Calculations on Bi₄TeSO₁₂ (C222, no. 21) with r2SCAN (remark: doubtful: the cell and its end members may not have kept one structure) yield a mixing enthalpy with respect to Ccce Bi₂TeO₆ and Ccce Bi₂SO₆ of 24.82 meV/atom.